Q: What does DFT-r2SCAN give for HfSc₂N₂(0001) surface in R3̄m?
A: The specific surface energy is 1.38 J/m².

Task: estimate the DFT-r2SCAN result for the (001) face of alumotantite (TaAlO₄) (terminated by 2 O over AlTa).
Answer: specific surface energy 1.35 J/m²

Q: What does r2SCAN+rVV10 give for TeSe₅(11̄1) surface in P1?
A: The specific surface energy is 0.24 J/m².

Q: What does DFT-r2SCAN give for SnZnCu₂Te₂Se₂(010) surface in P1?
A: The specific surface energy is 0.40 J/m².